Computed values

crystal  symmetry  functional  50 K vibrational entropy [J/(mol K)]  100 K vibrational entropy [J/(mol K)]  200 K vibrational entropy [J/(mol K)]  298 K vibrational entropy [J/(mol K)]  600 K vibrational entropy [J/(mol K)]  1000 K vibrational entropy [J/(mol K)]
VIn2MgO6  P1  r2SCAN+U  9  39  114  182  332  454